Calculated properties

crystal; symmetry; case; method; remark; ΔEf [eV]
La₈RuIrPt₂; P2/m, monoclinic; neutral missing Pt atom (v_Pt), 24-atom cell, from the pure elements; SOGGA; doubtful: it includes the strain energy of another functional's geometry; 2.44
AlBN₂; R3m, rhombohedral; neutral B antisite on the Al site (B_Al), 64-atom cell, from the pure elements; DFT-PBEsol; -; -0.17
YSc₄AlN₆; P2/m, monoclinic; neutral missing Sc atom (v_Sc) (site 2 of 2), 24-atom cell, from the pure elements; hybrid DFT (HSE06); doubtful: it includes the strain energy of another functional's geometry; 10.04
CdSc4Hf(AsO4)6; C2; neutral O vacancy, O-rich; DFT (r2SCAN); -; 2.28
ε-NiIn; P6/mmm; neutral In vacancy, site 2d at 1/3 2/3 0.5, In-rich; DFT (r2SCAN); -; 2.29
BaO6Br2; C2/c; neutral Br vacancy, 36-atom cell, from the pure elements; hybrid DFT (HSE06); -; 0.92
BaHo₂PdO₅; P4/mbm, tetragonal; neutral missing O atom (v_O), site 8k at 0.36 0.86 0.26, O-rich; DFT (r2SCAN); -; 3.98
ScAl₂N₃; Cm, monoclinic; neutral Al antisite on the Sc site (Al_Sc) (site 2 of 2), 36-atom cell, from the pure elements; DFT (r2SCAN); -; 0.10
YCoNi; Imma, orthorhombic; neutral missing Y atom (v_Y), Y-rich; DFT (r2SCAN); -; 0.58
La₂HfO₅; C2/c, monoclinic; neutral Hf self-interstitial (Hfᵢ), 48-atom cell, from the pure elements; SevenNet-l3i5 (machine-learned potential); -; 3.97
Mg₃GaSn₄; Pmmm, orthorhombic; neutral Sn antisite on the Ga site (Sn_Ga), 32-atom cell, from the pure elements; MACE-MPA-0 (machine-learned potential); -; 0.17
V₆PdAl; Pm-3, cubic; neutral missing vanadium atom (Va_V), 32-atom cell, from the pure elements; DFT (r2SCAN); -; 2.44
Zr10AlSnSb4; C2; neutral Zr-on-Sb antisite, 32-atom cell, from the pure elements; DFT (r2SCAN); -; 2.99
Ta₄NbMoC₃; P3m1, trigonal; neutral missing Ta atom (v_Ta) (site 1 of 4), 36-atom cell, from the pure elements; DFT-PBEsol; -; 5.27
Ag2SnSb; P21/m; neutral Ag-on-Sn antisite, 32-atom cell, from the pure elements; DFT (r2SCAN); -; 0.12
Sc2MnS4; Fd-3m; neutral Mn-on-Sc antisite, 28-atom cell, from the pure elements; hybrid DFT (HSE06); not the ground state; 3.99
HoFe₄Al₈; I4/mmm, tetragonal; neutral missing Fe atom (v_Fe), Fe-rich; DFT (r2SCAN); -; 1.93
Zn6S3Se2Te; Cm; neutral Zn vacancy (next to 1 S, 1 Se and 2 Te), 36-atom cell, from the pure elements; hybrid DFT (HSE06); -; 2.56
Co3Sn2; R-3m; neutral Sn vacancy (6-fold site), 30-atom cell, Co-rich; SOGGA; doubtful: it includes the strain energy of another functional's geometry; 2.93
Cd₄Hg₃Te₇; Imm2, orthorhombic; neutral Te antisite on the Hg site (Te_Hg) (site 2 of 3), 28-atom cell, from the pure elements; DFT (r2SCAN); doubtful: it includes the strain energy of another functional's geometry; 1.64
VMoMnFeAl; R3m, rhombohedral; neutral missing Mn atom (Va_Mn), 35-atom cell, from the pure elements; DFT (r2SCAN); -; 1.86
9M-barium iridium trioxide; -; neutral missing Ir atom (v_Ir), site 4i at 0.42 0 0.33, Ir-rich; DFT (r2SCAN); -; 0.41
ordered Sr₀.₅Ca₀.₅Te₂; P4/nbm, tetragonal; neutral missing Ca atom (v_Ca), 24-atom cell, from the pure elements; PET-OMat-S (machine-learned potential); -; 4.08
Tb₂Ir₂Hg; C2/c, monoclinic; neutral missing Tb atom (v_Tb), Tb-rich; DFT-PBEsol; -; 4.06